PET-OMAD-S (machine-learned potential) run on Mg2Hg2Zn3CdS8 (Pm) finished: conventional cell volume = 354.0 Å³, number of formula units Z = 1, volume per atom = 22.13 Å³
r²SCAN+U+rVV10 run on Br2 Cr1 (C2/m) finished: conventional cell volume = 160.2 Å³, number of atoms in the cell = 6
SevenNet-l3i5 (machine-learned potential) run on Ca1 Ni3 (R3̄m) finished: conventional cell volume (hexagonal axes) = 520.7 Å³, number of atoms in the cell = 36, volume per atom = 14.46 Å³
HSE06 run on tetragonal SrHfO3 (I4/mcm) finished: conventional cell volume (Z = 4) = 271.1 Å³
GGA-PBEsol run on cubic antiperovskite Li₃SH finished: conventional cell volume (Z = 1) = 53.36 Å³
optB88-vdW run on Mo2 Se1 Te3 (P3m1) finished: conventional cell volume = 152.7 Å³, number of atoms in the cell = 6
r²SCAN+U run on F4 Fe2 O1 (P1̄) finished: conventional cell volume (Z = 2) = 159.6 Å³
r²SCAN run on Ge1 Li2 Zn1 (F4̄3m) finished: conventional cell volume (Z = 4) = 226.7 Å³, volume per atom = 14.17 Å³